monoclinic AlIn3N2As2 in #8
functional: SevenNet-l3i5 (machine-learned potential)
average volume per atom: 20.0 A^3/atom

orthorhombic PaCuFrS3 in #63
functional: r2SCAN+rVV10
net magnetization: 0.00 μB/atom